First-principles data

palladium platinum telluride (PdPtTe3) (R-3m, No. 166) was studied in r2SCAN+rVV10, harmonic, at constant volume, where its constant-volume heat capacity at 298 K (r2SCAN, harmonic approximation) equals 120.5 J/(mol K).
Within r2SCAN+rVV10, harmonic, at constant volume, ordered BaGe2Te1.5Se3.5 (R32, No. 155) is found to have a constant-volume heat capacity at 298 K (r2SCAN, harmonic approximation) of 190.4 J/(mol K).
Within r2SCAN+rVV10, harmonic, at constant volume, Cs2SbH (I4mm, No. 107) is found to have a constant-volume heat capacity at 298 K (r2SCAN, harmonic approximation) of 88.4 J/(mol K).
Within r2SCAN, harmonic, at constant volume, lead mercury oxide (PbHg2O4) (Pbam, No. 55) is found to have a constant-volume heat capacity at 298 K (r2SCAN, harmonic approximation) of 151.9 J/(mol K).
Cu2CdSnTe4 (I-42m) was studied in r2SCAN, harmonic, at constant volume, where its constant-volume heat capacity at 298 K (r2SCAN, harmonic approximation) equals 193.6 J/(mol K).
magnesium titanium nitride (Mg7Ti9N16) (R-3m, No. 166) was studied in r2SCAN, harmonic, at constant volume, where its constant-volume heat capacity at 298 K (r2SCAN, harmonic approximation) equals 576 J/(mol K).
Within r2SCAN, harmonic, at constant volume, LaNi (Cmcm) is found to have a constant-volume heat capacity at 298 K (r2SCAN, harmonic approximation) of 49.0 J/(mol K).
Hf2BeGeTe (P-6m2, No. 187) (element: Ge) was studied in r2SCAN+rVV10, harmonic, at constant volume, where its constant-volume heat capacity at 298 K (r2SCAN, harmonic approximation) equals 110.0 J/(mol K).
ordered HgTe0.25Se0.5S0.25 (I-42m, No. 121) was studied in r2SCAN, harmonic, at constant volume, where its constant-volume heat capacity at 298 K (r2SCAN, harmonic approximation) equals 48.4 J/(mol K).
Within r2SCAN+rVV10, harmonic, at constant volume, barium vanadium oxide (Ba3V2O8) (R-3m, No. 166) is found to have a constant-volume heat capacity at 298 K (r2SCAN, harmonic approximation) of 252 J/(mol K).
PrMo2Si2C (P4/mmm, No. 123) (at: M) was studied in r2SCAN, harmonic, at constant volume, where its constant-volume heat capacity at 298 K (r2SCAN, harmonic approximation) equals 127.8 J/(mol K).
indium oxide (InO) (I4/mmm, No. 139) was studied in r2SCAN, harmonic, at constant volume, where its constant-volume heat capacity at 298 K (r2SCAN, harmonic approximation) equals 41.6 J/(mol K).